{"formula": "monoclinic ordered Mg0.25Cd0.5Zn0.25Sb", "sg": "No. 7", "case": "temperature: 600, bands: hse06, carriers: electrons, doping: 19", "xc": "AMSET without the carriers' screening of phonons (r2SCAN's bands fitted to HSE06's, with spin-orbit coupling)", "AMSET-predicted Seebeck coefficient α at 600 K for 10¹⁹ cm⁻³ electron doping [uV/K]": -345, "maximum n-type power factor at 600 K (AMSET) [μW/(cm K²)]": 56.9, "n-type PF_max at 600 K (AMSET, best axis) [μW/(cm K²)]": 66.0, "n-type power factor anisotropy at 600 K (AMSET, best-axis peak over worst-axis value at the same doping)": 1.5, "zT_max (n-type, 600 K, assumed κ_lat)": 1.65}